Ca2GeN2 in P4_2/mbc | r²SCAN | total solar absorptance of an opaque surface 71 % | luminous transmittance of a 10 nm thick film 75 % | width of the hyperbolic region 0.79 eV | interband ε_2 averaged over 800–2500 nm 4.7
Cu2GeO3 in Imm2 | r²SCAN | total solar absorptance of an opaque surface 82 % | luminous transmittance of a 10 nm thick film 79 % | width of the hyperbolic region 0.00 eV | interband ε_2 averaged over 800–2500 nm 1.4
AsPdSc in P-62m | r²SCAN | total solar absorptance of an opaque surface 53 % | luminous transmittance of a 10 nm thick film 23 % | width of the hyperbolic region 0.00 eV | interband ε_2 averaged over 800–2500 nm 16
ordered Ta0.5Nb0.5O2 in P2/c | r²SCAN | total solar absorptance of an opaque surface 68 % | luminous transmittance of a 10 nm thick film 53 % | width of the hyperbolic region 0.00 eV | interband ε_2 averaged over 800–2500 nm 10
Ba5Ge4 in C2/m | r²SCAN | total solar absorptance of an opaque surface 57 % | luminous transmittance of a 10 nm thick film 33 % | width of the hyperbolic region 0.00 eV | interband ε_2 averaged over 800–2500 nm 12
Cd4KSb3 in R-3m | r²SCAN+rVV10 | total solar absorptance of an opaque surface 58 % | luminous transmittance of a 10 nm thick film 30 % | width of the hyperbolic region 0.00 eV | interband ε_2 averaged over 800–2500 nm 6.1
BiP5 in P21/m | r²SCAN | total solar absorptance of an opaque surface 53 % | luminous transmittance of a 10 nm thick film 20 % | width of the hyperbolic region 0.00 eV | interband ε_2 averaged over 800–2500 nm 7.2
L21 GaRu2Ta | r²SCAN | total solar absorptance of an opaque surface 49 % | luminous transmittance of a 10 nm thick film 16 % | interband ε_2 averaged over 800–2500 nm 9.5